AlRhNiTi (F4̄3m, No. 216) / r2SCAN / formation energy relative to the convex hull: 33 meV/atom / E_coh per atom: 5.42 eV per atom / D_calc: 7.34 g cm⁻³
magnesium dinitrate (P3̄m1, No. 164) / r2SCAN+rVV10 / formation energy relative to the convex hull: 79 meV/atom / E_coh per atom: 4.08 eV per atom / D_calc: 2.25 g cm⁻³ [experimental value: Mg(NO3)2 (cubic, Pa-3): density = 2.3 g/cm³ (298 K)]
C₁₈H₁₄O₃ (P1̄, No. 2) / r2SCAN+rVV10 / formation energy relative to the convex hull: 215 meV/atom / E_coh per atom: 5.28 eV per atom / D_calc: 1.50 g cm⁻³
Na2NpPuCl8 (P2/m) / r2SCAN+U / formation energy relative to the convex hull: 50 meV/atom / D_calc: 3.82 g cm⁻³
CaGdAgS3 (C2/m) / r2SCAN / formation energy relative to the convex hull: 46 meV/atom / E_coh per atom: 4.77 eV per atom / D_calc: 4.96 g cm⁻³
NaTiF5 (C2/c) / r2SCAN / formation energy relative to the convex hull: 1 meV/atom / E_coh per atom: 4.97 eV per atom / D_calc: 2.72 g cm⁻³
Mo₂TaLiO₆ (R3, No. 146) / r2SCAN+U / formation energy relative to the convex hull: 55 meV/atom / D_calc: 6.66 g cm⁻³ / SOC-corrected formation energy: -2.423 eV per atom
CsAgO (I4/mmm) / r2SCAN+rVV10 / formation energy relative to the convex hull: 0.0 meV/atom / E_coh per atom: 3.15 eV per atom / D_calc: 5.42 g cm⁻³ [experimental value: CsAgO (KAgO type, I-4): density = 5.26 g/cm³ (X-ray density)]